Simulation summary

Formula  Space group  Method  Remark  Result
Rb2Rh3S4  Fmmm  DFT-r2SCAN  -  elastic constant C11 82.2 GPa; elastic constant C12 31.3 GPa; elastic constant C13 11.1 GPa; elastic constant C22 85.4 GPa; elastic constant C23 12.6 GPa; elastic constant C33 26.5 GPa
orthorhombic LuRhIn intermetallic  Pnma, No. 62  DFT-r2SCAN  -  elastic constant C44 52.6 GPa; elastic constant C55 26.7 GPa; elastic constant C66 47.3 GPa
orthorhombic Fe2B7 (iron boride)  Pbam, No. 55  DFT-r2SCAN  -  elastic constant C11 680 GPa; elastic constant C12 157 GPa; elastic constant C13 153 GPa; elastic constant C22 448 GPa; elastic constant C23 117 GPa; elastic constant C33 474 GPa
monoclinic Sc2V4O9 (scandium vanadium oxide)  P2/c, No. 13  r2SCAN+U  -  elastic constant C46 -5.6 GPa
tetragonal MgCd4O5 (magnesium cadmium oxide)  I4/m, No. 87  DFT-r2SCAN  -  elastic constant C11 222 GPa; elastic constant C12 111 GPa; elastic constant C13 113 GPa; elastic constant C33 227 GPa; elastic constant C44 63.1 GPa; elastic constant C66 62.9 GPa
rhombohedral Mg2PdCu2 intermetallic  R-3m, No. 166  DFT-r2SCAN  -  elastic constant C11 169 GPa; elastic constant C12 69.3 GPa; elastic constant C13 49.0 GPa; elastic constant C33 162 GPa; elastic constant C44 34.1 GPa; elastic constant C14 -27.5 GPa
triclinic C17H12ClNO  P-1, No. 2  r2SCAN+rVV10  -  elastic constant C24 -0.3 GPa; elastic constant C25 0.7 GPa; elastic constant C26 3.1 GPa; elastic constant C34 -0.7 GPa; elastic constant C35 -1.0 GPa; elastic constant C36 0.1 GPa
hexagonal Hf2ZnAl3 intermetallic  P63/mmc, No. 194  DFT-r2SCAN  -  elastic constant C11 266 GPa; elastic constant C12 51.7 GPa; elastic constant C13 63.6 GPa; elastic constant C33 251 GPa; elastic constant C44 96.0 GPa
rhombohedral YCoRh2Ga4 intermetallic  R-3m, No. 166  DFT-r2SCAN  -  elastic constant C11 237 GPa; elastic constant C12 108 GPa; elastic constant C13 74.8 GPa; elastic constant C33 152 GPa; elastic constant C44 62.4 GPa; elastic constant C14 -33.1 GPa
Y4InSe3  I4/mmm  r2SCAN+rVV10  -  elastic constant C11 182 GPa; elastic constant C12 21.3 GPa; elastic constant C13 19.5 GPa; elastic constant C33 178 GPa; elastic constant C44 29.1 GPa; elastic constant C66 29.5 GPa
rhombohedral YOCl  -  r2SCAN+rVV10  -  elastic constant C11 135 GPa; elastic constant C12 47.3 GPa; elastic constant C13 15.7 GPa; elastic constant C33 39.5 GPa; elastic constant C44 9.8 GPa; elastic constant C14 2.0 GPa
Ti2SeS3  R-3m  r2SCAN+rVV10  -  elastic constant C11 136 GPa; elastic constant C12 29.2 GPa; elastic constant C13 9.9 GPa; elastic constant C33 39.1 GPa; elastic constant C44 4.4 GPa; elastic constant C14 0.9 GPa
YZnInTe3  Cmcm  r2SCAN+rVV10  -  elastic constant C44 0.0 GPa; elastic constant C55 21.5 GPa; elastic constant C66 23.9 GPa
orthorhombic SrCaMnSe3 (strontium calcium manganese selenide)  Cmcm, No. 63  r2SCAN+rVV10  elastically unstable  elastic constant C44 -12.6 GPa; elastic constant C55 29.2 GPa; elastic constant C66 35.1 GPa
CrWO4  Cmmm  r2SCAN+U  -  elastic constant C44 117 GPa; elastic constant C55 152 GPa; elastic constant C66 52.6 GPa
monoclinic La2PtGe2 (lanthanum platinum germanide)  C2/m, No. 12  DFT-r2SCAN  -  elastic constant C11 129 GPa; elastic constant C12 51.0 GPa; elastic constant C13 52.8 GPa; elastic constant C22 145 GPa; elastic constant C23 62.4 GPa; elastic constant C33 117 GPa
monoclinic Y4SnSb2Se  P2/m, No. 10  r2SCAN+rVV10  -  elastic constant C44 55.8 GPa; elastic constant C55 55.9 GPa; elastic constant C66 40.3 GPa; elastic constant C15 -20.2 GPa; elastic constant C25 20.2 GPa; elastic constant C35 -2.1 GPa
orthorhombic La3Ag3Zn8 intermetallic  Immm, No. 71  DFT-r2SCAN  -  elastic constant C44 33.1 GPa; elastic constant C55 5.8 GPa; elastic constant C66 40.3 GPa
orthorhombic YNiRh intermetallic  Imma, No. 74  DFT-r2SCAN  -  elastic constant C44 58.4 GPa; elastic constant C55 64.1 GPa; elastic constant C66 38.8 GPa
monoclinic MgGa2S4 (magnesium gallium sulfide)  C2/c, No. 15  DFT-r2SCAN  -  elastic constant C46 -9.8 GPa
BaSr3Pt2  C2/m  r2SCAN+rVV10  -  elastic constant C46 2.5 GPa
orthorhombic Mg3Au2Ga2 intermetallic  Cmmm, No. 65  DFT-r2SCAN  elastically unstable  elastic constant C44 -9.7 GPa; elastic constant C55 33.7 GPa; elastic constant C66 34.6 GPa
rhombohedral Ge4Te3Se  R3m, No. 160  r2SCAN+rVV10  -  elastic constant C11 95.3 GPa; elastic constant C12 21.1 GPa; elastic constant C13 24.3 GPa; elastic constant C33 38.4 GPa; elastic constant C44 35.8 GPa; elastic constant C14 21.6 GPa
triclinic AgNi2F6 (silver nickel fluoride)  P-1, No. 2  r2SCAN+U  -  elastic constant C24 -0.6 GPa; elastic constant C25 3.0 GPa; elastic constant C26 0.3 GPa; elastic constant C34 -3.4 GPa; elastic constant C35 1.0 GPa; elastic constant C36 -0.1 GPa